Calculated properties

## Mo3TaSi8 (P4/mmm)
r2SCAN meta-GGA results
magnetic moment per formula unit: 0.00 μB

## MoPt2-type Ni2V
r2SCAN meta-GGA results
magnetic moment per formula unit: 0.00 μB